[GGA-PBEsol] Sc2Zr3N4 [No. 164]: wavenumber of the lowest-lying optical phonon at the Brillouin zone centre (negative if imaginary) = 49.19 cm-1
[GGA-PBEsol] Ge3C [No. 156]: wavenumber of the lowest-lying optical phonon at the Brillouin zone centre (negative if imaginary) = 64.31 cm-1, e-ph resistivity at 300 K (I ∥ ab) = 37.42 μΩ cm, phonon contribution to the c-axis resistivity at 300 K = 88.68 μΩ cm, EPC constant λ = 0.507, electron mean free path at 300 K = 5.972 nm
[PET-OMAD-S (machine-learned potential)] Mg3Cd4S5Se2 [No. 160]: wavenumber of the lowest-lying optical phonon at the Brillouin zone centre (negative if imaginary) = 21.91 cm-1, average κL at 300 K = 5.958 W/m-K, lattice thermal conductivity perpendicular to the c axis at 300 K = 7.103 W/m-K, lattice thermal conductivity in the c direction at 300 K = 3.668 W/m-K, isotropic average of the lattice thermal conductivity tensor at 300 K in the absence of isotopic disorder = 6.130 W/m-K
[GGA-PBEsol] Li2CaSiS4 [No. 121]: wavenumber of the lowest-lying optical phonon at the Brillouin zone centre (negative if imaginary) = 128.6 cm-1, mean electronic dielectric constant ε∞ = 5.129, long-wavelength refractive index n∞ averaged over polarisation directions = 2.265, signed birefringence (nε − nω) = -0.010
[HSE] Cd2Fe3Si [R-3m]: wavenumber of the lowest-lying optical phonon at the Brillouin zone centre (negative if imaginary) = 107.7 cm-1
[GGA-PBEsol] Pb3S2Se [No. 123]: wavenumber of the lowest-lying optical phonon at the Brillouin zone centre (negative if imaginary) = 20.96 cm-1
[HSE] Ga2Al2N3As [No. 156], at 5 GPa: wavenumber of the lowest-lying optical phonon at the Brillouin zone centre (negative if imaginary) = 51.65 cm-1
[r²SCAN] Mg3STe2 [No. 164], +2% biaxial strain in the (10-10) plane: wavenumber of the lowest-lying optical phonon at the Brillouin zone centre (negative if imaginary) = 43.52 cm-1
[HSE] MgY2HfO6 [No. 148]: wavenumber of the lowest-lying optical phonon at the Brillouin zone centre (negative if imaginary) = 126.0 cm-1
[GFN1-xTB (tight binding)] Pb3SnSe3Te [No. 160], -2% biaxial strain in the (0001) plane: wavenumber of the lowest-lying optical phonon at the Brillouin zone centre (negative if imaginary) = 32.51 cm-1
[optB88-vdW] WAlS4 [No. 65]: wavenumber of the lowest-lying optical phonon at the Brillouin zone centre (negative if imaginary) = -128.8 cm-1
[PET-MAD-S 1.6 (machine-learned potential)] La3AsS3 [P21/m]: wavenumber of the lowest-lying optical phonon at the Brillouin zone centre (negative if imaginary) = 33.73 cm-1
[r²SCAN+D3(BJ)] IBr (iodine monobromide) [No. 14], on the lattice of ICl: wavenumber of the lowest-lying optical phonon at the Brillouin zone centre (negative if imaginary) = 16.55 cm-1
[MACE-MPA-0 (machine-learned potential)] CaPtSi2 [No. 194]: wavenumber of the lowest-lying optical phonon at the Brillouin zone centre (negative if imaginary) = 41.42 cm-1
[HSE] HfAl5 [No. 65], -1% uniaxial strain along [001]: wavenumber of the lowest-lying optical phonon at the Brillouin zone centre (negative if imaginary) = 144.7 cm-1
[GGA-PBEsol] LaAlIn2O6 [No. 148]: wavenumber of the lowest-lying optical phonon at the Brillouin zone centre (negative if imaginary) = 104.0 cm-1, mean electronic dielectric constant ε∞ = 4.104, long-wavelength refractive index n∞ averaged over polarisation directions = 2.026, signed birefringence (nε − nω) = -0.039
[PET-MAD-S 1.6 (machine-learned potential)] SrCaHgP2 [No. 36]: wavenumber of the lowest-lying optical phonon at the Brillouin zone centre (negative if imaginary) = 51.73 cm-1, average κL at 300 K = 1.302 W/m-K, isotropic average of the lattice thermal conductivity tensor at 300 K in the absence of isotopic disorder = 1.306 W/m-K
[rVV10] AgGeSeS2 [No. 12], +3% biaxial strain in the (001) plane, other dimensions held: wavenumber of the lowest-lying optical phonon at the Brillouin zone centre (negative if imaginary) = 28.88 cm-1
[r²SCAN] Rb2KTcO4 [No. 82], at 10 GPa: wavenumber of the lowest-lying optical phonon at the Brillouin zone centre (negative if imaginary) = 83.98 cm-1, mean electronic dielectric constant ε∞ = 3.453, long-wavelength refractive index n∞ averaged over polarisation directions = 1.858
[PET-OMAD-S (machine-learned potential)] Al5P4Sb [No. 44], on the lattice of Ga5P4Sb: wavenumber of the lowest-lying optical phonon at the Brillouin zone centre (negative if imaginary) = 67.70 cm-1
[GGA-PBEsol] TaNb3CN3 [No. 156]: wavenumber of the lowest-lying optical phonon at the Brillouin zone centre (negative if imaginary) = 53.20 cm-1
[PET-OMat-S (machine-learned potential)] Ag2Ga2GeO6 [No. 12], at 9 GPa: wavenumber of the lowest-lying optical phonon at the Brillouin zone centre (negative if imaginary) = 54.87 cm-1
[GGA-PBEsol] NaCrTiS4 [No. 8], at 5 GPa: wavenumber of the lowest-lying optical phonon at the Brillouin zone centre (negative if imaginary) = 98.56 cm-1
[GGA-PBEsol] Sr2MgS3 [No. 164]: wavenumber of the lowest-lying optical phonon at the Brillouin zone centre (negative if imaginary) = 90.99 cm-1, mean electronic dielectric constant ε∞ = 5.235, long-wavelength refractive index n∞ averaged over polarisation directions = 2.288, signed birefringence (nε − nω) = 0.007
[HSE] Ti2V3Mn [R-3m]: wavenumber of the lowest-lying optical phonon at the Brillouin zone centre (negative if imaginary) = 176.2 cm-1
[r²SCAN] GeSiC [No. 156], at 9 GPa: wavenumber of the lowest-lying optical phonon at the Brillouin zone centre (negative if imaginary) = 85.83 cm-1
[HSE] TaNb5Fe2 [No. 139]: wavenumber of the lowest-lying optical phonon at the Brillouin zone centre (negative if imaginary) = 99.91 cm-1
[N12] Ti2AlRh [No. 123]: wavenumber of the lowest-lying optical phonon at the Brillouin zone centre (negative if imaginary) = 132.8 cm-1
[GGA-PBEsol] Y3Cu2Ag [No. 123]: wavenumber of the lowest-lying optical phonon at the Brillouin zone centre (negative if imaginary) = 66.72 cm-1, e-ph resistivity at 300 K (I ∥ ab) = 20.61 μΩ cm, phonon contribution to the c-axis resistivity at 300 K = 24.07 μΩ cm, EPC constant λ = 0.378, electron mean free path at 300 K = 6.234 nm
[r²SCAN] MgZnRb2F6 [No. 225]: wavenumber of the lowest-lying optical phonon at the Brillouin zone centre (negative if imaginary) = 112.5 cm-1, mean electronic dielectric constant ε∞ = 2.248, long-wavelength refractive index n∞ averaged over polarisation directions = 1.499, signed birefringence (nε − nω) = 0.000
[GGA-PBEsol] Ag2Cu2TiTe4 [I-42m], +1.5% biaxial strain in the (001) plane, other dimensions held: wavenumber of the lowest-lying optical phonon at the Brillouin zone centre (negative if imaginary) = 47.97 cm-1
[GGA-PBEsol] LiSePS [No. 6]: wavenumber of the lowest-lying optical phonon at the Brillouin zone centre (negative if imaginary) = 110.4 cm-1